DFT results

* Sn2GeSe6 (C2/m), sheet, 1 layer: r²SCAN+D3(BJ) cleavage energy 0.31 J/m2
* HfTaSe4 (P2/m), free-standing 2D crystal, 1 monolayer: PBE+D3(BJ) cleavage energy 0.53 J/m2
* BiSbSe2Te (R-3m), free-standing 2D crystal, 2 ML: SevenNet-l3i5+D3(BJ) (machine-learned potential) cleavage energy 0.40 J/m2
* gamma-HAlO2 (Cmc2_1), free-standing 2D crystal, 1 monolayer: PBE+D3(BJ) cleavage energy 1.09 J/m2
* MoSSe (P6_3mc), free-standing 2D crystal, 2 ML: DFT (LDA) cleavage energy 0.26 J/m2
* Ti4N4Cl3Br (Fmm2), sheet, 2 layers: r²SCAN+D3(BJ) cleavage energy 0.28 J/m2
* Zr2Hf2S5Se3 (Cm), free-standing 2D crystal, 2 ML: PBE+D3(BJ) cleavage energy 0.43 J/m2
* ZrSeTe (P3m1), sheet, 3 layers: DFT (LDA) cleavage energy 0.26 J/m2
* CuSe (P4/nmm), free-standing 2D crystal, 4 ML: PBE+D3(BJ) cleavage energy 0.77 J/m2
* BiSbTe3 (P2/m), free-standing 2D crystal, 2 ML: PBE+D3(BJ) cleavage energy 0.45 J/m2
* PtS2 (P-3m1), free-standing 2D crystal, 4 ML: PET-MAD-S 1.6+D3(BJ) (machine-learned potential) cleavage energy 0.51 J/m2
* BiSnSbTe4 (P2_1/m), free-standing 2D crystal, 2 ML: rev-vdW-DF2 (remark: doubtful) cleavage energy 0.32 J/m2
* BN (Fmm2), free-standing 2D crystal, 5 ML: rev-vdW-DF2 cleavage energy 0.32 J/m2
* GaInSSe (R3m), free-standing 2D crystal, 1 monolayer: PBE+D3(BJ) cleavage energy 0.31 J/m2
* Tl2O (R-3m), sheet, 4 layers: r²SCAN+D3(BJ) cleavage energy 0.35 J/m2
* Sn3S4Se2 (C2/m), sheet, 2 layers: PBE+D3(BJ) cleavage energy 0.33 J/m2
* PbBr2 (Cmce), free-standing 2D crystal, 2 ML: rev-vdW-DF2 cleavage energy 0.16 J/m2
* Sb2S3 (C2/m), sheet, 2 layers: PBE+D3(BJ) cleavage energy 0.32 J/m2
* GeIn2Te4 (R3m), free-standing 2D crystal, 1 monolayer: DFT (LDA) cleavage energy 0.27 J/m2
* rhombohedral Bi2Te3 (R-3m), sheet, 1 layer: PET-OMat-S+D3(BJ) (machine-learned potential) cleavage energy 0.40 J/m2
* C (R-3m), free-standing 2D crystal, 5 ML: DFT (LDA) (remark: doubtful: the k-mesh, or the interpolation on it, may be too coarse) cleavage energy 0.26 J/m2
* WSSe (P-3m1), sheet, 4 layers: PBE+D3(BJ) cleavage energy 0.62 J/m2
* In2SeS (P-3m1), free-standing 2D crystal, 1 monolayer: DFT (LDA) cleavage energy 0.20 J/m2
* GaSe (P-6m2), sheet, 2 layers: PBE+D3(BJ) cleavage energy 0.30 J/m2